Compound; Space group; System; Method; Remark; Result
alpha-BaZn2As2; #62; mobile electrons; HSE06+SOC; -; "maximum PF/τ at 300 K 3.9 ×10¹⁰ W/(m K² s); maximum PF/τ at 900 K 23 ×10¹⁰ W/(m K² s)"
BaTaVO6; #143; mobile electrons; HSE06+SOC; The electrons are so heavy that they may hop rather than move in bands, which the calculation assumes; "maximum PF/τ at 300 K 8.6 ×10¹⁰ W/(m K² s); maximum PF/τ at 600 K 8.1 ×10¹⁰ W/(m K² s); maximum PF/τ at 900 K 7.1 ×10¹⁰ W/(m K² s)"
Mg2Nb2O7; #12; holes in the valence band; r²SCAN+SOC; -; maximum PF/τ at 300 K with a Seebeck coefficient of at least 100 μV/K in magnitude 8.2 ×10¹⁰ W/(m K² s)
SnP2Se3S3; R3; electrons; HSE06+SOC; -; maximum PF/τ at 300 K with a Seebeck coefficient of at least 100 μV/K in magnitude 2.6 ×10¹⁰ W/(m K² s)
CsAsF6; #148; mobile electrons; r²SCAN+SOC; -; "maximum PF/τ at 300 K 3.7 ×10¹⁰ W/(m K² s); maximum PF/τ at 600 K 9.6 ×10¹⁰ W/(m K² s); maximum PF/τ at 900 K 15 ×10¹⁰ W/(m K² s)"
Pb2(BO3)Br; #150; holes in the valence band; HSE06+SOC; -; "maximum PF/τ at 300 K 21 ×10¹⁰ W/(m K² s); maximum PF/τ at 600 K 43 ×10¹⁰ W/(m K² s); maximum PF/τ at 900 K 51 ×10¹⁰ W/(m K² s)"
BiPO4; P21/m; electrons; r²SCAN+SOC; -; "maximum PF/τ at 300 K 25 ×10¹⁰ W/(m K² s); maximum PF/τ at 600 K 42 ×10¹⁰ W/(m K² s); maximum PF/τ at 900 K 50 ×10¹⁰ W/(m K² s)"
tetragonal perovskite SrZrO3; -; holes in the valence band; r²SCAN+SOC; -; "maximum PF/τ at 300 K 31 ×10¹⁰ W/(m K² s); maximum PF/τ at 600 K 57 ×10¹⁰ W/(m K² s); maximum PF/τ at 900 K 70 ×10¹⁰ W/(m K² s)"
chalcopyrite-type ZnGeP2; -; holes in the valence band; r²SCAN+SOC; -; maximum PF/τ at 300 K with a Seebeck coefficient of at least 100 μV/K in magnitude 14 ×10¹⁰ W/(m K² s)
MgSc2O4; #227; mobile electrons; HSE06+SOC; -; "maximum PF/τ at 300 K 7.8 ×10¹⁰ W/(m K² s); maximum PF/τ at 600 K 22 ×10¹⁰ W/(m K² s); maximum PF/τ at 900 K 40 ×10¹⁰ W/(m K² s)"
BeGeAsP; #24; holes in the valence band; HSE06+SOC; -; "maximum PF/τ at 300 K with a Seebeck coefficient of at least 100 μV/K in magnitude 7.8 ×10¹⁰ W/(m K² s); maximum PF/τ at 600 K with a Seebeck coefficient of at least 100 μV/K in magnitude 32 ×10¹⁰ W/(m K² s)"
SiO2; #148; mobile electrons; HSE06+SOC; -; "maximum PF/τ at 300 K 3.3 ×10¹⁰ W/(m K² s); maximum PF/τ at 600 K 9.2 ×10¹⁰ W/(m K² s); maximum PF/τ at 900 K 17 ×10¹⁰ W/(m K² s)"